First-principles data

At the r2SCAN+rVV10 level, La₆P₂Te₃Se (space group #12) shows a d_NN(La–P) of 2.93 Å, a d_NN(La–Se) of 3.05 Å and a d_NN(La–Te) of 3.22 Å.

At the r2SCAN+rVV10 level, Na₂NpI₈ (sodium neptunium iodide) (space group #12) shows a d_NN(Np–I) of 2.98 Å, a nearest-neighbour I–I distance of 3.12 Å and a d_NN(Na–I) of 3.17 Å.

According to r2SCAN, Ti₆AlAs₂ (titanium aluminum arsenide) (space group #189) has a d_NN(Ti–Al) of 2.52 Å and a d_NN(Ti–As) of 2.59 Å.

According to r2SCAN+rVV10, Rb2Ce2MgS6 (space group C2/m) has a d_NN(Mg–S) of 2.65 Å, a d_NN(Ce–S) of 2.72 Å and a d_NN(Rb–S) of 3.32 Å.

According to r2SCAN, NbW₁₄Mo intermetallic (space group #65) has a nearest-neighbour W–W distance of 2.73 Å, a d_NN(Nb–W) of 2.75 Å and a d_NN(W–Mo) of 2.75 Å.

At the r2SCAN level, V₅MnFe₆ intermetallic (space group #65) shows a d_NN(V–Fe) of 2.49 Å and a d_NN(Mn–Fe) of 2.56 Å.

According to r2SCAN, CaPd₅Sn₃ intermetallic (space group #63) has a d_NN(Pd–Sn) of 2.58 Å and a d_NN(Ca–Pd) of 3.32 Å.

At the r2SCAN level, Ba₅Sr₃Au₂ intermetallic (space group #72) shows a d_NN(Sr–Au) of 3.11 Å, a d_NN(Ba–Au) of 3.23 Å and a nearest-neighbour Ba–Ba distance of 4.47 Å.

At the r2SCAN+U level, Cs₂TlPu₃O₁₂ (cesium thallium plutonium oxide) (space group #12) shows a d_NN(Pu–O) of 1.79 Å, a d_NN(Tl–O) of 1.99 Å and a d_NN(Cs–O) of 3.15 Å.

At the r2SCAN level, Ca₈RhBi₂ intermetallic (space group #12) shows a d_NN(Ca–Rh) of 2.92 Å and a d_NN(Ca–Bi) of 3.29 Å.

According to r2SCAN, NiPt₆Ge (nickel platinum germanide) (space group #69) has a d_NN(Ni–Pt) of 2.61 Å, a d_NN(Pt–Ge) of 2.61 Å and a nearest-neighbour Pt–Pt distance of 2.73 Å.

According to r2SCAN, Y₂MgAg₂ intermetallic (space group #127) has a nearest-neighbour Ag–Ag distance of 2.89 Å, a d_NN(Y–Ag) of 2.98 Å and a d_NN(Mg–Ag) of 3.13 Å.

At the r2SCAN level, Zr₆CoZn₂ intermetallic (space group #189) shows a d_NN(Zr–Co) of 2.55 Å and a d_NN(Zr–Zn) of 2.91 Å.

At the r2SCAN level, LaIrAl intermetallic (space group #62) shows a d_NN(Ir–Al) of 2.59 Å and a d_NN(La–Ir) of 2.98 Å.

According to r2SCAN, TaIr₃In₂ intermetallic (space group #123) has a d_NN(Ta–Ir) of 2.75 Å and a d_NN(Ir–In) of 2.80 Å.

At the r2SCAN level, Mg₃IrAl₃Ge₂ (magnesium iridium aluminum germanide) (space group #189) shows a d_NN(Ir–Al) of 2.56 Å, a d_NN(Al–Ge) of 2.62 Å and a d_NN(Mg–Ir) of 2.70 Å.